Computed values

At the DFT-r2SCAN level, In4Bi3 [I-43d] shows a magnetic moment per formula unit of 0.00 μB.